compound, symmetry, system, theory, remark, result
TlCuO, "I-4m2, No. 119", -, DFT-r2SCAN, -, V_zz(Tl) -18.0 ×10²¹ V/m²; η_Q(Tl) 0.87; V_zz(Cu) -8.72 ×10²¹ V/m²; η_Q(Cu) 0.22; magnitude of e²qQ/h at the Cu site 46.4 MHz; max. NQR freq. (Cu) 23.4 MHz
CdAg2ZrS4, I-4, -, r²SCAN+rVV10, -, mean atomic volume 24 Å³/atom
AuGa, "Pnma, No. 62", -, DFT-r2SCAN, "metallic, and in good metals electrons carry most of the heat", ratio of bulk modulus to shear modulus 3.58; longitudinal acoustic velocity 3.33 km s⁻¹; transverse speed of sound 1.50 km s⁻¹; average elastic wave velocity v_m 1.69 km s⁻¹; T_D 193 K; glass limit of κ_lat 0.52 W m⁻¹ K⁻¹
Pt8B3C, "P4/mmm, No. 123", -, MACE-MPA-0 (machine-learned potential), -, ΔE_f 0.2 eV atom⁻¹
PbTm2S4, "Pnma, No. 62", -, DFT-r2SCAN, -, calculated density 6.71 g/cm³
tetragonal LaCuOS(101)/α-BaCu2S2(001) stack, -, -, r²SCAN+rVV10 with HSE06 band edges, -, barrier height for holes going from LaCuOS to BaCu2S2 -0.331 eV; barrier height for electrons going from BaCu2S2 to LaCuOS 0.494 eV
glassy InGaZnO (atomic ratio In:Ga:Zn:O = 14.3:14.3:14.3:57.1), -, "vacancy on the O site, mean across sites", DFT-HSE06, this method failed its lab check; a learned potential made the glass; only 4 of 12 sites gave a value, effective correlation energy U for charge state +1 -0.79 eV
monoclinic Ga2O3(100) with a tetragonal Ba2CaWO6(110) overlayer, -, -, r²SCAN+rVV10, -, work of separation 1.51 J/m^2; smallest cross-interface atomic separation 2.03 Å; interface dipole potential -1.69 eV
Mg2Y6N, Fm-3m, -, PET-MAD-S 1.6 (machine-learned potential), -, polycrystalline shear modulus in the Voigt-Reuss-Hill approximation 27.24 GPa; isotropic Young's modulus in the Voigt–Reuss–Hill (VRH) scheme 70.31 GPa; c11 75.22 GPa; c12 46.30 GPa; c44 41.57 GPa; Hill-averaged Poisson ratio 0.290
NiP4O11, "P21/c, No. 14", -, r²SCAN+U, -, mean atomic spin moment of nickel including its induced spin density 2 μB
Y2Sc2Si2N, I4/mmm, -, DFT-r2SCAN, -, ρλ product along the least favorable axis 34.5 ×10⁻¹⁶ Ω m²; transport spin polarization P_t 53 %
Ca2LaIr2, "Immm, No. 71", -, DFT-r2SCAN, -, V_zz(Ca) 1.06 ×10²¹ V/m²; η_Q(Ca) 0.44; magnitude of e²qQ/h at the Ca site 1.05 MHz; max. NQR freq. (Ca) 0.220 MHz
ScMgZrTi, P4mm, -, DFT-r2SCAN, -, magnitude of e²qQ/h at the Mg site 5.93 MHz; max. NQR freq. (Mg) 1.78 MHz; V_zz(Zr) -1.75 ×10²¹ V/m²; η_Q(Zr) 0.00; magnitude of e²qQ/h at the Zr site 7.45 MHz; max. NQR freq. (Zr) 2.23 MHz
Rb2MgI2Cl2, "I4/mmm, No. 139", -, r²SCAN shifted to the HSE06 gap + spin-orbit coupling, -, long-wavelength index of refraction 1.78; high-frequency dielectric constant 3.18; n(589 nm) 1.82; birefringence in the long-wavelength limit 0.043; birefringence (λ = 589 nm) 0.051; Abbe number 31
RbGeIO6, "P312, No. 149", -, DFT-r2SCAN, -, vibrational free energy at 50 K 72 meV/atom; vibrational free energy at 100 K 70 meV/atom; vibrational free energy at 200 K 60 meV/atom; vibrational free energy at 298 K 43 meV/atom; vibrational free energy at 600 K -43 meV/atom; vibrational free energy at 1000 K -211 meV/atom
LuU4O4S5, "I4/mmm, No. 139", -, DFT-r2SCAN, -, average QTAIM charge of Lu 1.99 e; average QTAIM charge of U 2.36 e; average QTAIM charge of O -1.28 e; average QTAIM charge of S -1.25 e
Tl4SnI6, "P4/mnc, No. 128", -, r²SCAN+rVV10, -, net magnetization 0.0 μ_B/atom
CaBiO3, "R3, No. 146", -, GW (G0W0 from r²SCAN), -, calculated min. direct gap 3.73 eV; QP weight at the VBM 0.75; QP renormalization factor Z_CBM 0.77; calculated band-gap energy (incl. SOC) 3.48 eV; calculated lowest direct bandgap including spin-orbit interaction 3.69 eV
TaNi9Ga2, "P4/mmm, No. 123", -, DFT-r2SCAN, "metallic, and in good metals electrons carry most of the heat", ratio of bulk modulus to shear modulus 2.16; longitudinal acoustic velocity 5.82 km s⁻¹; transverse speed of sound 3.11 km s⁻¹; average elastic wave velocity v_m 3.48 km s⁻¹; T_D 460 K; glass limit of κ_lat 1.3 W m⁻¹ K⁻¹
Ti3Mn2Ru, "P4/mmm, No. 123", -, DFT-r2SCAN, -, d ln M/d ln V 5.50; B 103 GPa
Y4Ga2O9, P21/c, "Y on Ga's site, site 4e at 0.09 0.67 0.39, in the growth that favours it most", r²SCAN with HSE06 band edges, -, defect formation energy E^f for a mid-gap Fermi level 0.93 eV
Rb2PtCl6, "Fm-3m, No. 225", rubidium antisite on the platinum site (RbPt), r²SCAN+rVV10 with HSE06 band edges, -, (2+/+) defect level above the top of the valence band 0.41 eV; (2+/+) defect level below the bottom of the conduction band 2.75 eV; (2-/3-) defect level above the top of the valence band 2.63 eV; (2-/3-) defect level below the bottom of the conduction band 0.52 eV
Ti3PtP2, Pnma, -, r²SCAN+rVV10, -, net magnetization 0.0 μ_B/atom
ScSbSe2Te, "P1, No. 1", "neutral selenium self-interstitial (Se_i), 40 atoms per supercell", optB86b-vdW, -, calculated largest gap near E_F 0.706 eV; calculated energy of the lowest unoccupied state relative to the highest occupied state 0.706 eV